{"compound": "CoCrF₆", "space_group": "R3̄", "method": "AM05", "remark": "doubtful: the run may have ended in a false, metastable or unconverged electronic or spin state", "total magnetic moment [μB/formula unit]": 0.22}